Calculated properties

- Ag2Au intermetallic (I4/mmm, no. 139), same cell size and shape as Pd2Au: AM05 electronic density of states near the Fermi level (within about 0.2 eV) 0.266 states/eV per atom, average vF 11.94 10⁵ m/s
- sodium cerium actinium sulfide Na3Ce2AcS6 (C2/m, no. 12): r²SCAN+rVV10 mean atomic volume 25.3 Å³ per atom
- YSbF8 (P21/m, no. 11), (1 0 1)-oriented surface, terminated by 2 F, with 2 F and F beneath, from the bulk band edges: HSE06 surface EA 4.91 eV
- P4mm BaTiO3(110) on Pnma YScO3(001): r²SCAN+rVV10 with HSE06 band edges Ev(film) - Ev(substrate) -0.42 eV, Ec(film) - Ec(substrate) -3.44 eV
- AsS2 (C2/m, no. 12): r²SCAN+rVV10 avg. Bader charge (As) 0.90 e, avg. Bader charge (S) -0.45 e
- Ga7As6Sb (I-4m2, no. 119): mBEEF calculated direct gap Eg,dir 0.534 eV
- zirconium niobium selenide ZrNbSe4 (P2/m, no. 10): r²SCAN+rVV10 L* value 65, CIELAB a* (+ red, − green) -1, b* value 13, C*ab 13
- Sr2Sn4Te5S (C2/m): HSE06 minimum optical phonon frequency ω_min at the Γ point (imaginary modes negative) -76.18 1/cm